## orthorhombic WO<sub>3</sub> [Pbcm]
GW (G0W0@r²SCAN) results
calculated minimum vertical gap between the valence and conduction bands: 3.01 eV
quasiparticle renormalization factor Z at the VBM: 0.73
Z factor at the conduction band edge: 0.79
calculated band gap with SOC: 2.92 eV
calculated direct gap E<sub>g</sub>,dir with spin-orbit coupling included: 2.95 eV
measured: WO3 (P21/c): smallest direct gap 3.5 eV (direct optical gap, photoelectrochemical); WO3 (monoclinic, P21/c): band gap 2.8 eV

## tetragonal La<sub>2</sub>InO<sub>2</sub> [I4/mmm]
HSE06 results
calculated minimum vertical gap between the valence and conduction bands: 0.18 eV

## NaPdCl4 [P21/c]
HSE06 results
calculated minimum vertical gap between the valence and conduction bands: 2.01 eV

## RbAgLaBr5 [C2/c]
HSE06 results
calculated minimum vertical gap between the valence and conduction bands: 4.40 eV
calculated band gap with SOC: 4.34 eV
calculated direct gap E<sub>g</sub>,dir with spin-orbit coupling included: 4.34 eV

## monoclinic Ba<sub>2</sub>Mn<sub>3</sub>O<sub>8</sub> [C2/m]
HSE06 results
calculated minimum vertical gap between the valence and conduction bands: 3.16 eV

## monoclinic C<sub>2</sub>H<sub>5</sub>FeN<sub>2</sub>O<sub>2</sub>S [P2<sub>1</sub>/c]
HSE06 results
calculated minimum vertical gap between the valence and conduction bands: 3.41 eV

## α-BeCl<sub>2</sub> [Ibam]
HSE06 results
calculated minimum vertical gap between the valence and conduction bands: 8.05 eV
calculated band gap with SOC: 7.85 eV

## triclinic C<sub>10</sub>H<sub>10</sub>N<sub>8</sub>Ni [P-1]
r²SCAN+rVV10 results
calculated minimum vertical gap between the valence and conduction bands: 2.30 eV

## triclinic Lu<sub>4</sub>Zr<sub>3</sub>O<sub>12</sub> [P-1]
HSE06 results
calculated minimum vertical gap between the valence and conduction bands: 5.96 eV
calculated band gap with SOC: 5.82 eV

## orthorhombic Na<sub>2</sub>RuH<sub>6</sub> [Cmcm]
HSE06 results
calculated minimum vertical gap between the valence and conduction bands: 1.74 eV
calculated band gap with SOC: 1.68 eV

## InZr3N5 [Cmc21]
r2SCAN results
calculated minimum vertical gap between the valence and conduction bands: 1.09 eV

## orthorhombic Na<sub>6</sub>FeO<sub>4</sub> [Cmc2<sub>1</sub>]
r²SCAN+U results
calculated minimum vertical gap between the valence and conduction bands: 0.61 eV